{"formula": "Al₂SSe", "sg": "P-6m2, #187", "xc": "PBE+D3(BJ)", "unit-cell volume [Å³]": 184.0, "number of formula units Z": 2}
{"formula": "EuIrOsSi₂", "sg": "I-4m2, #119", "xc": "DFT (r2SCAN)", "unit-cell volume [Å³]": 172.7, "number of formula units Z": 2, "volume per atom [Å³]": 17.27}
{"formula": "Co₃NiSi₄", "sg": "R3, #146", "xc": "DFT-LDA", "volume of the unit cell (hexagonal axes, 24 atoms) [Å³]": 250.9, "volume per atom [Å³]": 10.45}
{"formula": "Pd₂PtTl", "sg": "C2/m, #12", "xc": "HSE12s", "cell volume [Å³]": 131.9, "number of atoms in the cell": 8, "volume per atom [Å³]": 16.49}